According to PBE0, interstitial oxygen (O_i) in alpha-quartz silicon(IV) oxide (P3221, trigonal) has a (0/+) CTL above the VBM of 1.51 eV, an acceptor ionization energy (−/0) of 4.53 eV and a (2−/−) CTL above the VBM of 4.95 eV.